Calculated properties

According to r2SCAN, tetragonal YCm4N5 (I4/m) has a DOS at EF of 0.079 per eV per atom. At the r2SCAN level, monoclinic AgGeF5 (C2/c) shows a mean net atomic charge of Ag from Bader analysis of 0.86 e, a mean net atomic charge of Ge from Bader analysis of 2.80 e and a mean net atomic charge of F from Bader analysis of -0.73 e. According to r2SCAN, monoclinic CsKBi2O4 (C2) has a Bi–O nearest-neighbor distance of 2.08 angstrom, a K–O nearest-neighbor distance of 2.81 angstrom and a Cs–O nearest-neighbor distance of 2.90 angstrom. At the r2SCAN level, trigonal Al2WO6 (P-31m) shows an averaged Al self-IFC of 309 N/m, an averaged W self-IFC of 646 N/m and an averaged O self-IFC of 277 N/m.